Compound  Symmetry  System  Functional  Remark  Result
half-Heusler ScPtSb  F-43m  holes  r²SCAN with spin–orbit coupling  The undoped crystal's own electrons and holes change the coefficient by 10 μV/K or more up to 10¹⁸ per cm³ at 600 K and up to 10¹⁹ at 900 K, and the second set's often at heavier doping and lower temperature too. Those values hang on the gap, and on giving electrons and holes the same relaxation time. HSE06 gives these bands a gap of 0.79 eV  Seebeck coefficient at 600 K (doping 1e+18 per cm³) 463 μV/K; Seebeck coefficient at 600 K (doping 1e+19 per cm³) 327 μV/K; Seebeck coefficient at 600 K (doping 1e+20 per cm³) 152 μV/K; Seebeck coefficient at 600 K (doping 1e+21 per cm³) 53 μV/K
Cs$_2$LiInBi$_2$  No. 72  -  r²SCAN+rVV10  -  mean Bader charge (Cs) 0.67 e; mean Bader charge (Li) 0.87 e; mean Bader charge (In) 0.31 e; mean Bader charge (Bi) -1.26 e
NaBeAs  No. 194  negative charge carriers (e⁻)  HSE06 with spin–orbit coupling  -  Seebeck coefficient at 300 K (doping 1e+18 per cm³) -586 μV/K; Seebeck coefficient at 300 K (doping 1e+19 per cm³) -389 μV/K; Seebeck coefficient at 300 K (doping 1e+20 per cm³) -201 μV/K; Seebeck coefficient at 300 K (doping 1e+21 per cm³) -71 μV/K
MgSb$_2$SiTe$_6$  No. 62  -  r²SCAN+rVV10  -  energy of formation -0.21 eV/atom